DFT results

[r2SCAN+U] NiCoO(PO4) (C2/c): mass per unit volume = 4.50 g/cm3
[r2SCAN meta-GGA] marcasite-type RuSb2: mass per unit volume = 8.87 g/cm3, formation energy with respect to competing phases = -139 meV per atom, E_coh = 4.08 eV atom⁻¹ [lab value: density = 9.063 g/cm³ (loellingite, 298 K)]
[r2SCAN meta-GGA] Ba2IrH5 (I4mm): mass per unit volume = 5.98 g/cm3, E_coh = 3.53 eV atom⁻¹
[r2SCAN meta-GGA] PdPt2Zn (Cmmm): mass per unit volume = 15.92 g/cm3, formation energy with respect to competing phases = 16 meV per atom, E_coh = 4.59 eV atom⁻¹, Fermi-level density of states = 0.77 per eV per atom
[r2SCAN meta-GGA] ThFe3Al2 (Cmmm): mass per unit volume = 7.58 g/cm3, formation energy with respect to competing phases = 27 meV per atom, E_coh = 4.75 eV atom⁻¹, Fermi-level density of states = 0.71 per eV per atom
[r2SCAN meta-GGA] RaHBr (P4/nmm): mass per unit volume = 6.10 g/cm3, formation energy with respect to competing phases = -48 meV per atom, E_coh = 3.31 eV atom⁻¹
[r2SCAN meta-GGA] BaAlO(BO3) (C2/c): mass per unit volume = 3.73 g/cm3, formation energy with respect to competing phases = 6 meV per atom, E_coh = 6.42 eV atom⁻¹
[DFT (PBEsol)] Ca2MgTl3 (P4/mmm): mass per unit volume = 7.57 g/cm3, Fermi-level density of states = 0.49 per eV per atom
[DFT (PBE)] Mg2Si (Cmmm): mass per unit volume = 2.23 g/cm3, formation energy with respect to competing phases = 218 meV per atom, E_coh = 2.46 eV atom⁻¹, Fermi-level density of states = 0.44 per eV per atom [lab value: Mg2Si (Fm-3m): density = 1.95 g/cm³]
[DFT (PBE)] Y2ScAs2 (P4/mbm): mass per unit volume = 5.43 g/cm3, formation energy with respect to competing phases = 41 meV per atom, E_coh = 4.90 eV atom⁻¹, Fermi-level density of states = 0.97 per eV per atom
[r2SCAN meta-GGA] Sr2Pb2EuCu3O8 (P4/mmm): mass per unit volume = 7.63 g/cm3, formation energy with respect to competing phases = 2 meV per atom, E_coh = 4.68 eV atom⁻¹
[r2SCAN meta-GGA] LaPaN2Se (P4mm): mass per unit volume = 7.17 g/cm3, formation energy with respect to competing phases = 17 meV per atom, E_coh = 6.53 eV atom⁻¹